compound & symmetry & theory & result \\
\hline
Au$_{3}$MgCa$_{2}$ & P$\bar{3}$m1 & r²SCAN & Ca 3d projected DOS at the Fermi level (states/eV per Ca atom) 0.60; Au 5d projected DOS at the Fermi level (states/eV per Au atom) 0.042 \\
Pd9Cu2Sb & P4/mmm & r²SCAN & Pd 4d projected DOS at the Fermi level (states/eV per Pd atom) 0.89; Cu 3d projected DOS at the Fermi level (states/eV per Cu atom) 0.16; Sb 5s projected DOS at the Fermi level (states/eV per Sb atom) 0.037; Sb 5p projected DOS at the Fermi level (states/eV per Sb atom) 0.30 \\